First-principles data

crystal & system & functional & surface energy of the most stable (110) termination [J m-2] \\
\hline
Ti$_3$SiC$_2$ MAX phase & face: (1 1 0) & r2SCAN & 2.79 \\